First-principles data

## ferroelectric LiNbO3 (space group R3c)
PET-OMat-S (machine-learned potential) results
cell volume (hexagonal axes): 331.6 Å³
number of atoms in the cell: 30

## Cd2Sn2PSb3 (space group C2)
HISS results
cell volume: 506.4 Å³
number of formula units Z: 2
volume per atom: 31.65 Å³